First-principles data

At the MACE-MPA-0 (machine-learned potential) level, WMoNi6 [P-6m2] shows a conventional cell volume of 95.78 Å³ and a number of formula units Z of 1.
At the r2SCAN+rVV10 level, KY$_2$SbTe$_2$ [P$\bar{3}$m1] shows a unit-cell volume (Z = 1) of 198.5 Å³.
According to r²SCAN, Sc$_2$PdSi$_3$ [Cm] has a conventional cell volume of 195.0 Å³, a number of formula units Z of 2 and a volume per atom of 16.25 Å³.
According to r2SCAN+rVV10, NiBi$_4$ [P4/nbm] has a cell volume V (10 atoms) of 267.7 Å³ and a volume per atom of 26.77 Å³.
According to GGA-PBEsol, Ta2Cr [I4/mmm] has a cell volume of 92.93 Å³ and a number of formula units Z of 2.
According to GGA-PBEsol, SrCd2Sn2 [P21/m] has a unit cell volume (Z = 2) of 273.9 Å³.
According to PBEsol+D3(BJ), InGa$_2$N$_3$ [P3m1] has a unit cell volume (Z = 1) of 76.18 Å³.
At the r²SCAN level, La4AgZn2Al [R-3m] shows a unit-cell volume (hexagonal axes, Z = 3) of 652.1 Å³.
According to GGA-PBEsol, NiCu [Cmmm] has a cell volume V (Z = 2) of 43.42 Å³.
According to GGA-PBEsol, AgInS$_2$ [R$\bar{3}$m] has a unit cell volume (hexagonal axes) of 229.9 Å³, a number of atoms in the cell of 12 and a volume per atom of 19.16 Å³.
According to LDA, InGa$_5$Sb$_6$ [R3] has a volume of the conventional unit cell (hexagonal axes, Z = 3) of 1034 Å³ and a volume per atom of 28.71 Å³.
At the r²SCAN level, FeCr$_2$Se$_4$ [C2/m] shows a unit cell volume of 271.9 Å³ and a number of atoms in the cell of 14.
According to GFN1-xTB (tight binding), cubic TiS$_2$ has a volume of the conventional unit cell of 900.6 Å³ and a number of formula units Z of 16.
According to r2SCAN+rVV10, Tl$_5$OCl$_2$F [Cmc2$_1$] has a unit cell volume of 925.6 Å³ and a number of atoms in the cell of 36.
At the r²SCAN level, Al$_2$In$_2$NPAs$_2$ [Amm2] shows a conventional cell volume (16 atoms) of 338.4 Å³ and a volume per atom of 21.15 Å³.
According to r2SCAN+rVV10, Rb$_2$HgS$_2$ [Pbam] has a cell volume V (10 atoms) of 319.4 Å³ and a volume per atom of 31.94 Å³.
According to r²SCAN, GaCsSi3As4 [Cm] has a volume of the conventional unit cell of 511.6 Å³ and a number of atoms in the cell of 18.
According to GGA-PBEsol, Y3Ag2Al7 [R-3m] has a unit cell volume (hexagonal axes, Z = 3) of 684.4 Å³.
At the rev-vdW-DF2 level, RbGaBr3 [Fm-3m] shows a volume of the unit cell (40 atoms) of 1289 Å³ and a volume per atom of 32.22 Å³.
At the MACE-MPA-0+D3(BJ) (machine-learned potential) level, Cd4Hg4SSeTe6 [Pmm2, No. 25] shows a unit-cell volume of 529.7 Å³ and a number of formula units Z of 1.
According to N12-SX, In$_3$YSb$_2$Te$_6$ [Cm] has a unit-cell volume (24 atoms) of 836.3 Å³.
At the GGA-PBEsol level, In$_4$AgAu$_7$Bi$_2$Sb$_2$ [Cm] shows a volume of the unit cell (Z = 2) of 696.3 Å³.
According to PET-OMAD-S (machine-learned potential), Ruddlesden-Popper Ba$_2$ZrO$_4$ [I4/mmm] has a unit cell volume (14 atoms) of 233.0 Å³ and a volume per atom of 16.65 Å³.
At the r2SCAN+D4 level, Cs$_2$CdGe$_3$S$_8$ [P2$_1$2$_1$2$_1$] shows a unit cell volume (Z = 4) of 1607 Å³.
At the r²SCAN level, Cu$_3$HfO$_5$ [P$\bar{1}$] shows a unit cell volume (72 atoms) of 776.9 Å³ and a volume per atom of 10.79 Å³.
At the r2SCAN+rVV10 level, AgCu$_2$TaS$_4$ [P$\bar{4}$2m] shows a unit cell volume (8 atoms) of 178.2 Å³.
According to BEEF-vdW, Pb$_2$CdSnS$_4$ [Pmm2] has a unit cell volume (Z = 1) of 205.5 Å³.
According to r²SCAN, KLiMoO$_4$ [Cc] has a conventional cell volume (Z = 4) of 462.8 Å³.
According to LDA, FrScTe2 [P63/mmc] has a cell volume V (8 atoms) of 270.6 Å³.
At the r²SCAN level, Ni$_6$RhO$_8$ [Fm$\bar{3}$m] shows a volume of the conventional unit cell (60 atoms) of 579.6 Å³.
According to r2SCAN+rVV10, Ti14V8SiCH3Se42 [R3, No. 146] has a conventional cell volume (hexagonal axes, 207 atoms) of 4583 Å³.
At the GGA-PBEsol level, InGa$_2$BP$_4$ [R3m] shows a unit-cell volume (hexagonal axes) of 459.5 Å³, a number of formula units Z of 3 and a volume per atom of 19.15 Å³.